At the a fit to the RPA's screening (on r2SCAN's bands) level, Ag$_{2}$MgSiS$_{4}$ [Pc] shows an inverse range of the dielectric screening of 1.27 Å⁻¹.
At the r²SCAN level, Sc$_{4}$SnGe$_{2}$ (scandium tin germanide) [I-42d] shows a NN Sc–Ge separation of 2.73 Å and a NN Sc–Sn separation of 2.87 Å.
At the HSE level, the (120) surface of bridgmanite (MgSiO3) [Pnma] (ending in O over O and MgO, from the bulk band edges) shows a CBM depth below vacuum of 0.26 eV.
According to r2SCAN+rVV10, Tl2ReOCl5 [I4mm] has an electron DOS effective mass of 3.9 mₑ, an electron effective density of states (Nc) at 300 K of 1.9e+20 cm^-3, an energy offset of the second conduction band from the first of 0.00 eV, a valence-band hole effective mass of 2.9 mₑ, a m*$_{DOS}$,h of 11 mₑ and an effective density of states for holes at T = 300 K of 9.1e+20 cm^-3.
According to r2SCAN+rVV10, the YB$_{6}$ (111)/AlAs (110) interface (remark: this method failed a lab check: work of separation) has a work of separation W$_{sep}$ of 0.871 J/m².
According to r2SCAN+rVV10, ZnGa$_{2}$S$_{4}$ (zinc gallium sulfide) [R-3m] has a m$_{h}$ (∥ ab) of 0.66 mₑ.
At the r²SCAN level, LiSmCu2P2 [P-3m1] shows a N_5d(E$_{F}$) of Sm in states/(eV·Sm atom) of 0.13, a N_3d(E$_{F}$) of Cu in states/(eV·Cu atom) of 0.031 and a N_3p(E$_{F}$) of P in states/(eV·P atom) of 0.072.
According to rev-vdW-DF2, Nb2CuCS2 [P3m1] (-0.5% biaxial strain in the (11-20) plane) has a computed band-gap energy of 0.00 eV.
According to HSE06 + spin-orbit coupling, Ge/AlAs0.875P0.125 on GaAs(110) has a VBO (Ge relative to AlAs$_{0.875}$P$_{0.125}$) of 1.31 eV, a computed E$_{g}$(Ge) of 0.711 eV and a computed E$_{g}$(AlAs$_{0.875}$P$_{0.125}$) of 1.99 eV.
At the SCAN+rVV10 level, Tl2AsPF8 [C2] (remark: doubtful: it includes the strain energy of another functional's geometry) shows a ΔE$_{f}$ of -2.21 eV atom⁻¹.
According to GGA-PBEsol, LaSc4 [I4/mmm] (+2.4% uniaxial strain along [001], other dimensions held) has a N(E) within ~0.2 eV of E$_{F}$ of 1.911 states/eV per atom.
At the HSE06 + spin-orbit coupling level, NaCdSb (sodium cadmium antimonide) [Pnma] shows a σ$_{c}$/τ (undoped, 300 K) of 0.00032 ×10¹⁸ per Ω m s, a σ$_{c}$/τ (undoped, 600 K) of 0.074 ×10¹⁸ per Ω m s and a σ$_{c}$/τ (undoped, 900 K) of 0.60 ×10¹⁸ per Ω m s.
At the HSE level, melilite-type Ba$_{2}$MgSi$_{2}$O$_{7}$ shows an ε$_{inf}$ of 2.73, a n of 1.65, a refractive index anisotropy (Δn) of 0.028, a normal-incidence reflectance below the band gap of 0.060 and a high-frequency polarizability α$_{∞}$ of 16.0 Å³ per formula unit.
According to GGA-PBEsol, a (1 1 0)-oriented surface of Sr$_{2}$OsH$_{6}$ (strontium osmium hydride) [Fm-3m] (thickness t = 10.7 Å) has a CBM depth below vacuum of 1.96 eV.
According to Stillinger-Weber (force field), Zn2CdTe3 [Cmc21] (remark: without LO-TO splitting) has a highest-frequency Γ mode without LO–TO splitting of 273 cm⁻¹.
According to GGA-PBEsol, a neutral V$_\text{Si}$ center (site 13 of 14) in SnGeSi$_{14}$ [Cm] (48-site supercell) has a computed highest occupied to lowest unoccupied eigenvalue gap of 0.000 eV.